Within r²SCAN+rVV10, CuBiBa₂S₅ (Cmc2₁) is found to have an electronic density of states at the Fermi level N(E_F) of 0.40 per eV per atom. Os₂BaRb₂O₇ (I4/mmm) was studied in DFT-r2SCAN, where its electron DOS effective mass equals 4.3 m₀, its CB effective density of states at 300 K equals 2.2e+20 per cm³, its spacing of the two lowest conduction bands in the spin channel of the CBM equals 0.00 eV, its hole effective mass equals 4.2 m₀, its valence-band density-of-states effective mass equals 7.4 m₀ and its effective density of states in the valence band at 300 K equals 5.1e+20 per cm³.